When cubic perovskite yttrium monoaluminate (Pm-3m) is calculated with PBE, the volume of the conventional unit cell (5 atoms) is 51.19 Å³.
When Sr3CaO4 (Pm-3m) is calculated with PBEsol, the volume of the conventional unit cell is 129.4 Å³ and the number of formula units Z is 1.